DFT-r2SCAN predicts that La2ScPd3Ga4 (space group P-4m2) has a shear modulus of elasticity of 24.0 GPa, a tensile modulus of 66.4 GPa, a Poisson ratio of 0.38, a crystal density of 7.43 g/cm³, a K of 94.1 GPa and a universal elastic anisotropy (A_U) of 0.99.
WC gives Sc₂ZrAl₆ (space group P6/mmm) an average DOS within approximately ±0.2 eV of the Fermi level of 0.347 states/eV per atom.
DFT-r2SCAN gives L12 Mn₃Sb (space group Pm-3m) a Mn RMS displacement per axis at 0 K of 0.048 Å and a Sb RMS displacement per axis at 0 K of 0.036 Å.
r²SCAN with spin–orbit coupling gives electrons in the conduction band of Te₃Se₄ (space group C2/m) (remark: The undoped crystal's own electrons and holes change the coefficient by 10 μV/K or more up to 10²¹ per cm³ at 300 K, up to 10²¹ at 600 K and up to 10²¹ at 900 K, and the second set's often at heavier doping and lower temperature too. Those values, of which some even have their sign reversed, hang on the overlap, and on giving electrons and holes the same relaxation time. r2SCAN can close a real gap. HSE06 gives these bands no gap) a thermoelectric power at room temperature and a carrier density of 1e+18 cm⁻³ of 0 uV/K, a thermoelectric power at room temperature and a carrier density of 1e+19 cm⁻³ of 1 uV/K, a thermoelectric power at room temperature and a carrier density of 1e+20 cm⁻³ of 2 uV/K and a thermoelectric power at room temperature and a carrier density of 1e+21 cm⁻³ of 11 uV/K.
DFT-r2SCAN gives Sc4In2O9 (space group P-3c1) a crystal density of 5.09 g/cm³ and an E_coh of 6.25 eV/atom.
r²SCAN+rVV10 predicts that the (011) C₅H₆O₆U surface (space group P2₁/c) (top layer O, then a half-occupied layer of O and H) has a calculated surface band gap of 1.41 eV.
DFT-r2SCAN gives Ba₂CaCuGa₂F₁₄ (space group C2/c) an rms displacement of F along the a axis at 298 K of 0.116 Å, a root-mean-square displacement of fluorine atoms along b at 298 K of 0.113 Å and a square root of the c-axis mean-square displacement (MSD) of F at 298 K of 0.119 Å.
r²SCAN+rVV10 predicts that Ac₂GeI₂ (space group P-3m1) has an electron eff. mass (ab plane) of 0.31 m_e and a m_e* along c of 1.1 m_e.
r²SCAN+rVV10 predicts that RbInSb (space group C2/m) has a total magnetic moment per atom of 0.0 μ_B/atom.
GW (G0W0 from HSE06) predicts that Ag₂CdSiO₄ (space group I-4) has a calculated E_gap of 2.1 eV.
r²SCAN+rVV10 gives Fm-3m CoSi2(110) on R32 Ga7Te10(01-12) (remark: this method failed a lab check: work of separation) a work of separation W_sep of 1.10 J m⁻².
PBEsol+D3(BJ) predicts that Ca₂MgH₆ (space group P-3m1) has a softest optical mode frequency at q = 0 (negative if unstable) of -540.5 cm^-1.
DFT-r2SCAN predicts that Ru₉Al₃B₈ (space group P-62m) has an average Bader charge of Ru of -0.48 e, an average Bader charge of Al of 2.12 e and an average Bader charge of B of -0.25 e.
DD-r²SCANH predicts that CaHgO₂ (space group R-3m) (uniaxial strain ∥ [11-20]: +4.5%, transverse dimensions constant) has a calculated E_gap of 4.8 eV.
DFT (LDA) gives Zn₂CdHgS₃Se (space group Amm2) (+2.25% isotropic strain within the (100) plane) a softest optical mode frequency at q = 0 (negative if unstable) of 30.02 cm^-1.
DFT-r2SCAN predicts that V12MoSn3 (space group Pmmm) has a density of states at the Fermi level with spin-orbit coupling of 1.04 per eV per atom.
r²SCAN+rVV10 gives K₃H₂Br₃ (space group C2/m) a ⟨V_Bader⟩(K) of 22.0 Å³, a ⟨V_Bader⟩(H) of 9.1 Å³ and a ⟨V_Bader⟩(Br) of 47.7 Å³.
DFT-r2SCAN gives Hf₃Fe₂Zn₃ (space group P-62m) a formation energy of -0.1 eV/atom.
r²SCAN+rVV10 with HSE06 band edges gives a selenium monovacancy (V_Se) in Cd₄SeS₃ (space group Pmn2₁) (Δμ at the growth limit of lowest defect ΔH_f) (remark: further charges may be stable) an energy of formation for net charge +2 with the electron chemical potential at the VBM of -0.78 eV, an energy of formation for net charge +1 with the electron chemical potential at the VBM of 0.79 eV and an energy of formation for net charge 0 with the electron chemical potential at the VBM of 1.43 eV.
r²SCAN+U predicts that CeAgMnF₆ (space group P-31c) has a total magnetic moment per atom of 0.7 μ_B/atom.
r²SCAN+rVV10 and r²SCAN gives AgCd₂AlSe₄ (space group I-42m) an average ion-clamped dielectric constant of 6.30.
r²SCAN+rVV10 with HSE06 band edges predicts that cobalt incorporated on the barium sublattice (Co_Ba) in Ba₂OSe (space group Pmn2₁) (Wyckoff position 2a at (0, 0.07, 0), chemical potentials most favourable to the defect) (remark: further charges may be stable) has an energy of formation for net charge -1 with the electron chemical potential at the VBM of 2.97 eV and an energy of formation for net charge -2 with the electron chemical potential at the VBM of 6.43 eV.
DFT-r2SCAN gives MgNiRh (space group Imma) a ħω_p (intraband, unscreened) of 4.63 eV, a lowest bare plasma energy over all polarisations of 4.08 eV, a position of the lowest plasmon resonance of 10.20 eV, a negative of the ratio of the real to the imaginary part of the permittivity at 633 nm of 0.71, a solar-weighted absorptance of an optically thick sample of 30 % and a luminous transmittance of a 10 nm thick film of 25 %.
DFT-r2SCAN predicts that La2Ni3Cu (space group Fmmm) has a per-atom electron population of the occupied La(5d) states of 2.3, a mean energy of the filled lanthanum 5d states measured from the Fermi level of -2.45 eV, a per-atom electron population of the occupied La(4f) states of 0.2, a mean energy of the filled lanthanum 4f states measured from the Fermi level of -1.81 eV, a per-atom electron population of the occupied Ni(3d) states of 8.9 and a mean energy of the filled nickel 3d states measured from the Fermi level of -1.78 eV.
DFT-r2SCAN predicts that W₂Pd₃Pt (space group Pmm2) has a density of states at the Fermi level with spin-orbit coupling of 0.53 per eV per atom.
r²SCAN+rVV10 with HSE06 band edges gives monoclinic Al₂O₃(100) deposited on ZnCr₂O₄(100) a barrier height for holes going from Al₂O₃ to ZnCr₂O₄ of 0.68 eV and a barrier height for electrons going from ZnCr₂O₄ to Al₂O₃ of 3.06 eV.
DFT-r2SCAN predicts that Tb(SeO₃)Cl (space group Pnma) has a formation energy of -2.2 eV/atom.
DFT-PBEsol predicts that Ba₂La₂O₂SeS₂ (space group C2/m) has a formation energy of -2.5 eV/atom.
DFT-r2SCAN predicts that Li₅Au₂Tl (space group I4/mmm) has an intraband plasma frequency of 6.23 eV, a Fermi velocity v_F (rms) of 8.97 ×10⁵ m/s, a ρ_0λ product of 12.0 ×10⁻¹⁶ Ω m², an ω_p,min of 5.53 eV, a largest principal plasma frequency of 6.55 eV and a figure of merit ρλ along the optimal transport axis of 11.2 ×10⁻¹⁶ Ω m².
r²SCAN+U shifted to the HSE06 gap gives Zn₂CrF₆ (space group P2₁/c) a calculated energy difference ΔE (absorption onset minus band gap) of 0.39 eV, a photon energy hν at the 10 per micron onset of direct absorption of 7.92 eV, an absorption coefficient at 589 nm from direct transitions of 0.00 per μm and a theoretical maximum power conversion efficiency of a 0.5 μm thick solar cell from direct absorption of 5.0 %.
r²SCAN+rVV10 gives Tl₃TeCl (space group C2/m) an effective mass of holes in the b direction of 0.33 m_e, a m*_h (7° off [101]) of 0.87 m_e and a m*_h (3° off [10−1]) of 1.6 m_e.
r²SCAN shifted to the HSE06 gap predicts that RbCrVS₃ (space group P2₁/m) has a refractive index at 589 nm for light polarized along c of 1.93, a refractive index n along [010] at λ = 589 nm of 2.02 and a RI (589 nm, ⊥ bc plane) of 2.54.